Calculated properties

[r2SCAN] ScTi2V3Ga3C3 (space group No. 36): volume of the conventional unit cell (Z = 4) = 625.9 Å³
[r2SCAN] Ni-Au-Sn compound NiAuSn6 (space group No. 148): volume of the unit cell (hexagonal axes) = 575.7 Å³, number of formula units Z = 3
[MACE-MPA-0 (machine-learned potential)] ordered Hf0.5Zr0.25Ti0.25N (space group No. 47): cell volume V = 90.75 Å³, number of atoms in the cell = 8
[LDA] ScGaCO (space group R-3m): unit cell volume (hexagonal axes) = 276.5 Å³, number of atoms in the cell = 24
[r2SCAN] terbium rhodium antimonide (TbRhSb) (space group No. 62): unit-cell volume (Z = 4) = 255.0 Å³
[MACE-MPA-0 (machine-learned potential)] ordered In0.5Ga0.5S (space group No. 123): conventional cell volume (4 atoms) = 84.11 Å³
[PBE] defect pyrochlore PbIrO3: unit cell volume = 1111 Å³, number of formula units Z = 16, volume per atom = 13.89 Å³
[r2SCAN] Li8As2Te (space group No. 71): cell volume V (Z = 2) = 363.9 Å³
[r2SCAN+rVV10] Ag2ZnIBr3 (space group R-3m): unit cell volume (hexagonal axes) = 1155 Å³, number of atoms in the cell = 42
[r2SCAN] hafnium tantalum carbide (Hf2TaC3) (space group No. 164): cell volume V = 71.84 Å³, number of atoms in the cell = 6
[PBE+D3(BJ)] Al3B3N4P2 (space group No. 38): unit cell volume = 311.1 Å³, number of atoms in the cell = 24
[r2SCAN] lead tin telluride (PbSnTe2) (space group No. 51): unit cell volume = 273.9 Å³, number of atoms in the cell = 8
[optB88-vdW] beta-sodium disulfide: unit cell volume = 178.5 Å³, number of atoms in the cell = 8
[r2SCAN] bismuth ruthenium oxide (BiRu2O6) (space group No. 162): cell volume (9 atoms) = 115.2 Å³, volume per atom = 12.80 Å³
[RPBE] magnesium thioaluminate (space group No. 227): volume of the conventional unit cell = 1108 Å³, number of atoms in the cell = 56, volume per atom = 19.78 Å³
[PBE] titanium tantalum oxide (TiTa2O3) (space group No. 123): volume of the conventional unit cell (Z = 1) = 73.32 Å³
[r2SCAN] barium zirconium sulfide (Ba2ZrS4) (space group No. 139): volume of the unit cell (Z = 2) = 392.7 Å³
[MACE-MPA-0 (machine-learned potential)] zirconium titanium palladium silicide (Zr2TiPdSi4) (space group No. 6): unit cell volume = 128.4 Å³, number of formula units Z = 1
[PET-OMat-S (machine-learned potential)] perovskite KMgF3 (space group Pm-3m): cell volume (Z = 1) = 66.57 Å³, volume per atom = 13.31 Å³
[r2SCAN] α-cristobalite silica (remark: doubtful): unit cell volume (12 atoms) = 172.9 Å³
[r2SCAN] Pt-Ga-Sn compound Pt9GaSn2 (space group No. 123): unit cell volume = 190.1 Å³, number of atoms in the cell = 12, volume per atom = 15.84 Å³
[PET-OMat-S (machine-learned potential)] Ba-Ca-Pb compound BaCaPb (space group No. 62): cell volume (12 atoms) = 477.3 Å³
[WC] cubic perovskite lead metastannate: cell volume V = 69.14 Å³, number of formula units Z = 1
[rev-vdW-DF2] tin dioxide (space group No. 122): cell volume V (Z = 4) = 260.6 Å³
[PBE+U] Sc2TiSiO7 (space group Cm): unit cell volume (22 atoms) = 277.1 Å³
[PBEsol] tantalum niobium oxide (TaNbO5) (space group No. 107): unit-cell volume (14 atoms) = 267.3 Å³, volume per atom = 19.09 Å³
[r2SCAN] lithium holmium copper chloride (LiHoCu2Cl6) (space group No. 31): unit cell volume (Z = 2) = 470.8 Å³
[r2SCAN] Ca8Pa7TeF48 (space group No. 107): unit cell volume (128 atoms) = 2798 Å³
[r2SCAN] Zr2SiC (space group No. 194): conventional cell volume = 129.8 Å³, number of formula units Z = 2, volume per atom = 16.22 Å³
[PBEsol] Mg2ZnO3 (space group Cmcm): unit cell volume = 227.4 Å³, number of formula units Z = 4
[LDA] Au-Ga compound AuGa2 (space group No. 225): unit cell volume = 222.4 Å³, number of atoms in the cell = 12
[r2SCAN+U+rVV10] Rb2VBr4F2 (space group No. 139): cell volume V (Z = 2) = 506.7 Å³